crystal	theory	remark	result
bilayer OsOCl2	r2SCAN+rVV10	-	work of separation 0.280 J/m²; shear stiffness 36.7 GPa/nm; gap between the layers' outermost nuclei 2.38 Å
TiN(001)–MoN(101̄1) interface	r2SCAN+rVV10	-	work of separation 2.69 J/m²; work of adhesion (at most twice the metal's surface energy) 2.69 J/m²; contact angle 59.3 degrees; spacing 1.90 Å
Na(110)–CoSi(001) interface	r2SCAN+rVV10	-	work of separation 1.36 J/m²; work of adhesion (at most twice the metal's surface energy) 0.53 J/m²; contact angle 0 degrees; spacing 2.22 Å
La(111)–Nb₂C(011̄1) interface	r2SCAN+rVV10	-	work of separation 2.74 J/m²; work of adhesion (at most twice the metal's surface energy) 1.70 J/m²; contact angle 0 degrees; spacing 2.52 Å
NaHF₂(112̄0) on top of SrNiF₆(112̄0)	r2SCAN+rVV10	-	work of separation 0.361 J/m²; shortest distance across 2.30 Å; interface dipole -0.485 eV
Sb₂TeSe₂(0001) on top of Ag₅SbS₄(110)	r2SCAN+rVV10	-	work of separation 0.262 J/m²; shortest distance across 2.94 Å; interface dipole -0.203 eV
NaH(100) on top of BaS₃(001)	r2SCAN+rVV10	-	work of separation 0.173 J/m²; shortest distance across 3.14 Å; interface dipole -0.216 eV
CuS₂(110) on top of SnO₂(100)	r2SCAN+rVV10	this method failed a lab check: work of separation	work of separation 0.74 J/m²
ZrSi₂(010) on top of RuAl(100), fit 3	r2SCAN+rVV10	-	work of separation 6.46 J/m²; shortest distance across 2.29 Å; contact potential 0.357 eV
Ag(111) on top of TmTl(111)	r2SCAN+rVV10	-	work of separation 1.81 J/m²; shortest distance across 2.70 Å; contact potential 1.42 eV
Cmcm NbB(010) on Pmmn Ag3Sn(001), fit 3	r2SCAN+rVV10	-	work of separation 3.02 J/m²; shortest distance across 2.86 Å; contact potential -0.0209 eV
F-43m InP(110) on P63/m Ba4Ta2O9(10-10)	r2SCAN+rVV10	-	work of separation 0.713 J/m²; shortest distance across 2.14 Å; interface dipole 2.04 eV
Ti₂O₃(011̄2) on top of Si₃Ge(112) [diamond structure (110)]	r2SCAN+rVV10	this method failed a lab check: work of separation	work of separation 1.37 J/m²
Ni₂Si(001) on top of Rh(100), fit 2	r2SCAN+rVV10	-	work of separation 4.67 J/m²; shortest distance across 2.19 Å; contact potential -0.287 eV
Ba₃W₂O₉(011̄2) on top of Sr₃SiO(100)	r2SCAN+rVV10	-	work of separation 0.701 J/m²; shortest distance across 2.46 Å
TaRu(101) on top of Nb₃Sn(110)	r2SCAN+rVV10	-	work of separation 4.99 J/m²; shortest distance across 2.70 Å; contact potential 1.01 eV
NiSi₂(111) on top of Xe(111)	r2SCAN+rVV10	this method failed a lab check: work of separation	work of separation 0.182 J/m²
Sc₄C₃(100) on top of Si₂N₂O(110)	r2SCAN+rVV10	-	work of separation 2.62 J/m²; shortest distance across 1.55 Å; interface dipole -0.998 eV
Ru(101̄1) on top of V₂GaC(0001)	r2SCAN+rVV10	-	work of separation 6.27 J/m²; shortest distance across 2.36 Å; contact potential 0.188 eV
CuAu(101)–YPO₄(100) interface	r2SCAN+rVV10	this method failed a lab check: a work of adhesion's change between two substrates	work of separation 0.69 J/m²; work of adhesion (at most twice the metal's surface energy) 0.69 J/m²; contact angle 120 degrees
P-3m1 CaZn2As2(0001) on R3m InSe(0001)	r2SCAN+rVV10	-	work of separation 0.466 J/m²; shortest distance across 2.71 Å; interface dipole 0.166 eV
Pt(111) on top of Sb₂Te(0001)	r2SCAN+rVV10	-	work of separation 2.18 J/m²; shortest distance across 2.51 Å; contact potential 1.45 eV
MgF₂(101) on top of PbSb₂O₆(101̄1), fit 2	r2SCAN+rVV10	-	work of separation 0.838 J/m²; shortest distance across 1.99 Å; interface dipole 0.116 eV
Na₂PtO₂(010) on top of RbCaF₃(100)	r2SCAN+rVV10	-	work of separation 0.97 J/m²; shortest distance across 2.21 Å; interface dipole 0.55 eV
Tm₂O₃(110) on top of Sr₃BiN(110)	r2SCAN+rVV10	-	work of separation 0.95 J/m²; shortest distance across 2.39 Å; interface dipole -0.22 eV
AgGaSe₂(101) on top of KBr(110)	r2SCAN+rVV10	-	work of separation 0.35 J/m²; shortest distance across 2.50 Å; interface dipole 1.43 eV
Pm-3m HoRh(110) on P63/mmc CuS(0001)	r2SCAN+rVV10	-	work of separation 3.56 J/m²; shortest distance across 2.33 Å; contact potential 0.0323 eV
SrTiO₃(100) on top of MnSe(100)	r2SCAN+rVV10	-	work of separation 1.12 J/m²; shortest distance across 2.27 Å; interface dipole -3.36 eV
rhombohedral Ga₂O₃(011̄2) on top of SrCu₂O₂(100)	r2SCAN+rVV10	-	work of separation 1.86 J/m²; shortest distance across 1.91 Å; interface dipole 1.41 eV
Pt(111) on top of Ge₂As₂Te₅(0001)	r2SCAN+rVV10	this method failed a lab check: work of separation	work of separation 1.73 J/m²
hexagonal MoS₂(0001) on top of AuBr(001)	r2SCAN+rVV10	-	work of separation 0.24 J/m²; shortest distance across 3.31 Å; interface dipole 0.06 eV
YF₃(010) on top of LuNiSb(110)	r2SCAN+rVV10	-	work of separation 0.82 J/m²; shortest distance across 2.18 Å; interface dipole -0.20 eV